Computed values

Tl3Pu2O7 (Cmmm)
functional: r²SCAN+rVV10
shortest Pu–O distance: 1.88 angstrom
shortest Tl–O distance: 2.91 angstrom

Sr3PbSe4 (P4/mmm), -0.5% biaxial strain in the (001) plane
functional: GGA-PBEsol
remark: doubtful
mean clamped-ion dielectric constant: 8.211
mean long-wavelength refractive index: 2.865

Li₂MgZrSe₂S₂ (P2/m)
functional: PET-MAD-S 1.6 (machine-learned potential)
transverse acoustic velocity vT in polycrystalline form: 2.961 km/s
elastic Debye temperature θD: 363.9 K

Au2Zn (I4/mmm)
functional: r²SCAN
Im ε_inter at ħω = 0.5 eV: 57
Im ε_inter at ħω = 0.75 eV: 45
Im ε_inter at ħω = 1 eV: 29
Im ε_inter at ħω = 1.25 eV: 11
Im ε_inter at ħω = 1.5 eV: 5.5
Im ε_inter at ħω = 2 eV: 5.8

rocksalt TiC (Fm3̄m), under uniaxial strain of +1% in the [111] direction
functional: PET-MAD-S 1.6 (machine-learned potential)
lowest Γ-point phonon frequency excluding acoustic modes (imaginary reported as negative): 461.7 cm^-1

Nb₄VMo₅ (P4/mmm)
functional: r²SCAN
ΔEf: -0.1 eV/atom

Ba₅MgTe₅S (Cm)
functional: AM05
mh* (harmonic average over directions): 0.455 m0

AcRhPuO6 (P312)
functional: r²SCAN+U
hull distance: 114 meV per atom
volumetric mass density: 8.17 g cm⁻³